First-principles data

monoclinic Cd3I5 in #12, neutral vacant Cd site (VCd), Cd-rich limit by r2SCAN+rVV10 → formation energy 0.77 eV
tetragonal Sn2Pt9Mn in #123, neutral vacant Sn site (VSn), 24-atom cell, μi = μi(pure element) by GGA-PBEsol → formation energy 2.83 eV
monoclinic K2Se5 in #12, neutral vacant K site (VK), K-rich limit, 28-atom supercell by PET-MAD-S 1.6 (machine-learned potential) → formation energy 2.76 eV
Cu7P in Fm-3m, neutral P vacancy, 32-atom cell, Cu-rich by HSE (remark: doubtful: it includes the strain energy of another functional's geometry) → formation energy 0.91 eV
C16H12Ag2N8 in P-1, neutral C vacancy, site 2i at 0.43 0.39 0.61, C-rich by r2SCAN+rVV10 → formation energy 0.25 eV
monoclinic Ni5Nb3Sb5 in #5, neutral antisite Ni on the Nb sublattice (NiNb) (site 2 of 2), 26-atom cell, μi = μi(pure element) by GGA-PBEsol (remark: doubtful) → formation energy 2.35 eV
orthorhombic MgCaSrAs2 in #36, neutral vacant Sr site (VSr), Sr-rich limit by r2SCAN+rVV10 → formation energy 4.70 eV
trigonal SnAl3IrY3Ge in #143, neutral interstitial C atom (C_i), 27-atom cell, μi = μi(pure element) by rev-vdW-DF2 (remark: doubtful: it includes the strain energy of another functional's geometry) → formation energy 1.39 eV
hexagonal Zn2CuCa2P3 in #194, neutral vacant Ca site (VCa), Ca-rich limit by r²SCAN → formation energy 2.87 eV
tetragonal AlNaSi in #129, neutral vacant Na site (VNa), 24-atom cell, μi = μi(pure element) by GGA-PBEsol (remark: doubtful) → formation energy 1.02 eV
Ca2ScPt4Si3 in C222, neutral O interstitial, 30-atom cell, from the pure elements by r²SCAN (remark: doubtful: it includes the strain energy of another functional's geometry) → formation energy -3.08 eV
trigonal In6NP5 in #156, neutral antisite N on the In sublattice (NIn) (site 1 of 6), 36-atom cell, μi = μi(pure element) by r²SCAN → formation energy 4.51 eV
tetragonal Ti4SrBa3O12 in #107, neutral vacant Sr site (VSr), Sr-rich limit by r²SCAN → formation energy 9.58 eV
triclinic Ga3In3P2As4 in #1, neutral vacant As site (VAs) (site 4 of 4), 24-atom cell, μi = μi(pure element) by r2SCAN-L (remark: doubtful: it includes the strain energy of another functional's geometry) → formation energy 2.37 eV
cubic GaCoFeSi in #216, neutral vacant Ga site (VGa), 32-atom cell, μi = μi(pure element) by HSE (remark: doubtful: it includes the strain energy of another functional's geometry) → formation energy 0.25 eV
tetragonal AlIn2Mg9 in #123, neutral antisite Mg on the In sublattice (MgIn), 48-atom cell, μi = μi(pure element) by TM (remark: doubtful: it includes the strain energy of another functional's geometry) → formation energy 0.44 eV
ZrTeO5 in P21/c, neutral O vacancy, O-rich by r²SCAN → formation energy 1.44 eV
monoclinic CuNi3 in #12, neutral antisite Cu on the Ni sublattice (CuNi) (next to 3 Cu and 9 Ni), Cu-rich limit, 36-atom supercell by GGA-PBEsol → formation energy 0.11 eV
Nb12O29 in C2/m, neutral Nb vacancy, site 4i at 0.07 0 0.6, Nb-rich by r²SCAN → formation energy 3.38 eV
cubic Rh4Ba3Ge4 in #217, neutral vacant Ge site (VGe), Ge-rich limit by r²SCAN → formation energy 1.89 eV
orthorhombic Ag4LiSb in #65, neutral vacant Li site (VLi), Li-rich limit by r²SCAN → formation energy 1.37 eV
langasite-type NbGa3Ba3Si2O14, neutral vacant Ga site (VGa), Ga-rich limit by r²SCAN → formation energy 8.55 eV
monoclinic ordered AgTe0.5Se0.5 in #8, neutral vacant Te site (VTe), Te-rich limit by r2SCAN+rVV10 → formation energy 0.00 eV
tetragonal RuBa2N2 in #139, neutral vacant Ru site (VRu), 25-atom cell, μi = μi(pure element) by r²SCAN → formation energy 1.81 eV